Crystal	Space group	Theory	Result
RuCu5Zn6	Immm	DFT-r2SCAN	volume of the unit cell (24 atoms) 303.6 Å³
La2AgAuIn4	No. 38	PET-OMat-S (machine-learned potential)	volume of the unit cell 406.1 Å³; number of atoms in the cell 16
La2Ni14Si3	No. 155	DFT-r2SCAN	volume of the unit cell (hexagonal axes, 57 atoms) 728.5 Å³
γ-TiCu	No. 129	DFT-PBEsol	volume of the unit cell 55.09 Å³; number of atoms in the cell 4